Simulation summary

[DFT-PBEsol] Ti₅Mn₃C (P4/mmm): cell volume V = 114.3 Å³, number of atoms in the cell = 9
[r2SCAN+U] TlNiO₃ (Pnma): cell volume V (Z = 4) = 214.6 Å³, volume per atom = 10.73 Å³
[DFT-r2SCAN] Ta₅NbSi₂ (P-4m2): cell volume V = 132.6 Å³, number of formula units Z = 1
[r2SCAN+rVV10] C₆H₄Cl₂N₂NiS (Pmma): cell volume V (Z = 2) = 387.2 Å³
[DFT-r2SCAN] CuCrO2 (R-3m): cell volume V (hexagonal axes, 12 atoms) = 129.8 Å³, volume per atom = 10.82 Å³
[DFT-r2SCAN] Ba₅O(PO₄)₃ (P6₃/m): cell volume V = 704.8 Å³, number of formula units Z = 2, volume per atom = 16.78 Å³
[DFT (LDA)] Ga₄N₃As (Pmm2): cell volume V (8 atoms) = 106.1 Å³
[MACE-MPA-0 (machine-learned potential)] Cs₂HgTe₂ (I4/mmm) (remark: doubtful: it relaxed to a cell whose proportions differ from the given one's by over 8%): cell volume V (Z = 2) = 610.7 Å³
[DFT (LDA)] CaSnTe₂ (P4/mmm): cell volume V = 122.1 Å³, number of atoms in the cell = 4
[DFT-r2SCAN] Pb4SeS2Te (C2/m): cell volume V = 468.0 Å³, number of formula units Z = 2, volume per atom = 29.25 Å³
[BEEF-vdW] Bi₃Sb₂Te (P-3m1): cell volume V (Z = 1) = 205.1 Å³
[DFT-r2SCAN] layered antiperovskite Li₇O₂Br₃ (I4/mmm): cell volume V (Z = 2) = 334.1 Å³, volume per atom = 13.92 Å³
[PET-OMAD-S (machine-learned potential)] ZrNbNi₂ (Pm): cell volume V (Z = 1) = 60.44 Å³
[DFT-r2SCAN] quaternary Heusler MnCoNiSn: cell volume V = 220.1 Å³, number of formula units Z = 4, volume per atom = 13.76 Å³
[r2SCAN+D4] TmBiTe₃ (R3m): cell volume V (hexagonal axes, Z = 3) = 513.6 Å³
[DFT-PBEsol] BaV₂MoO₈ (C2/m): cell volume V (Z = 2) = 375.6 Å³
[DFT (LDA)] Ta₂NbSi₆ (C222): cell volume V = 255.1 Å³, number of atoms in the cell = 18
[r2SCAN+rVV10] MgZrCo4 (F-43m): cell volume V (Z = 4) = 320.7 Å³, volume per atom = 13.36 Å³
[DFT-PBEsol] La4Zn8InGa3 (Fmm2): cell volume V (64 atoms) = 1295 Å³
[DFT-r2SCAN] ScRuCu₂ (P4/mmm): cell volume V = 55.88 Å³, number of atoms in the cell = 4
[DFT-r2SCAN] Sr₂Pt₃CuGe₄ (P-4m2): cell volume V (10 atoms) = 194.7 Å³
[DFT-r2SCAN] CaRhSi (P4/nmm): cell volume V = 117.1 Å³, number of atoms in the cell = 6
[HSE12s] hcp Ag (P6₃/mmc): cell volume V = 35.91 Å³, number of atoms in the cell = 2
[rev-vdW-DF2] NbSi3C3Sn (P3m1): cell volume V = 107.3 Å³, number of atoms in the cell = 8, volume per atom = 13.42 Å³
[EAM (force field)] CoPt₅ (P4/mmm): cell volume V (6 atoms) = 85.95 Å³
[vdW-DF3-opt1] RbAlBr₆ (P1): cell volume V = 283.9 Å³, number of atoms in the cell = 8
[DFT (LDA)] MnSiF₆ (P4/mmm): cell volume V = 109.7 Å³, number of atoms in the cell = 8
[DFT-PBEsol] SiGeO₄ (I-4): cell volume V = 185.6 Å³, number of formula units Z = 2
[DFT-HSE06] LuZnGaO₄ (P2/m): cell volume V (Z = 2) = 168.1 Å³, volume per atom = 12.01 Å³
[DFT-HSE06] GaAlNP (P3m1): cell volume V = 61.78 Å³, number of formula units Z = 1
[DFT-r2SCAN] Ba₂Pd₃Ge (R-3m): cell volume V (hexagonal axes) = 397.3 Å³, number of atoms in the cell = 18
[DFT-r2SCAN] NaGeB₃ (Pa-3): cell volume V (40 atoms) = 488.4 Å³